Simulation summary

| Formula | Symmetry | experimental value | Theory | Remark | Result |
|---|---|---|---|---|---|
| hexagonal Zr5CoPb3 | P63/mcm | - | r²SCAN | - | volume dependence of the magnetic moment, ∂ln m/∂ln V 1.17; bulk modulus B 105 GPa |
| CeAl4 | I4/mmm | - | r²SCAN | - | volume dependence of the magnetic moment, ∂ln m/∂ln V 1.35; bulk modulus B 68.8 GPa |
| rhombohedral Ba4BiO6 | R-3c | - | r²SCAN | - | volume dependence of the magnetic moment, ∂ln m/∂ln V 0.10; bulk modulus B 75.9 GPa |
| L12 Ni3Pt | Pm-3m | - | r²SCAN | - | volume dependence of the magnetic moment, ∂ln m/∂ln V 0.87; bulk modulus B 224 GPa |
| orthorhombic Ta3WS8 | Imm2 | - | r2SCAN+rVV10 | - | volume dependence of the magnetic moment, ∂ln m/∂ln V 0.52; bulk modulus B 37.8 GPa |
| antiperovskite Mn3InN | Pm-3m | - | r²SCAN | - | volume dependence of the magnetic moment, ∂ln m/∂ln V 0.70; bulk modulus B 102 GPa |
| tetragonal LaCoGe | P4/nmm | - | r²SCAN | - | volume dependence of the magnetic moment, ∂ln m/∂ln V 1.14; bulk modulus B 61.4 GPa |
| orthorhombic Sc7Ga2Te2 | Imm2 | - | r²SCAN | - | volume dependence of the magnetic moment, ∂ln m/∂ln V 1.15; bulk modulus B 72.3 GPa |
| rhombohedral YFe | R-3m | - | r2SCAN+rVV10 | - | volume dependence of the magnetic moment, ∂ln m/∂ln V 2.02; bulk modulus B 33.8 GPa |
| tetragonal V3MoCr2 | P4/mmm | - | r²SCAN | - | volume dependence of the magnetic moment, ∂ln m/∂ln V 4.87; bulk modulus B 152 GPa |
| Y5ScMg6 | Cmmm | - | r²SCAN | - | volume dependence of the magnetic moment, ∂ln m/∂ln V 5.89; bulk modulus B 44.1 GPa |
| monoclinic SrMn3(P2O7)2 | P21/c | - | r2SCAN+U | - | volume dependence of the magnetic moment, ∂ln m/∂ln V 0.03; bulk modulus B 87.2 GPa |
| tetragonal Fe2NbIn | P4/mmm | - | r²SCAN | - | volume dependence of the magnetic moment, ∂ln m/∂ln V 1.03; bulk modulus B 133 GPa |
| tetragonal Sc2CoPt | P4/mmm | - | r²SCAN | - | volume dependence of the magnetic moment, ∂ln m/∂ln V 1.56; bulk modulus B 126 GPa |
| monoclinic NiNbO4 | C2/m | - | r2SCAN+U | - | volume dependence of the magnetic moment, ∂ln m/∂ln V 2.29 |
| cubic DyNi4Au | F-43m | - | r²SCAN | 4f moments left out | volume dependence of the magnetic moment, ∂ln m/∂ln V 1.85; bulk modulus B 162 GPa |
| tetragonal iron disilicide | - | bulk modulus 182 GPa (α) | r²SCAN | - | volume dependence of the magnetic moment, ∂ln m/∂ln V 5.84; bulk modulus B 193 GPa |
| V4MnFe | C2/m | - | r²SCAN | - | volume dependence of the magnetic moment, ∂ln m/∂ln V 4.25; bulk modulus B 103 GPa |
| Ba2Al | C2/m | - | r2SCAN+rVV10 | - | volume dependence of the magnetic moment, ∂ln m/∂ln V -0.98; bulk modulus B 13.0 GPa |
| monoclinic technetium dioxide | - | - | r²SCAN | - | volume dependence of the magnetic moment, ∂ln m/∂ln V 2.53; bulk modulus B 197 GPa |
| cubic MgZrNi2 | Fm-3m | - | r²SCAN | - | volume dependence of the magnetic moment, ∂ln m/∂ln V 7.58; bulk modulus B 128 GPa |
| MnRh2Ga4 | P4/mmm | - | r²SCAN | - | volume dependence of the magnetic moment, ∂ln m/∂ln V 0.96; bulk modulus B 143 GPa |
| Ni8Ge | I4/mmm | - | r²SCAN | - | volume dependence of the magnetic moment, ∂ln m/∂ln V 2.46; bulk modulus B 206 GPa |
| tetragonal YCo4Ga8 | I4/mmm | - | r²SCAN | - | volume dependence of the magnetic moment, ∂ln m/∂ln V 2.91; bulk modulus B 121 GPa |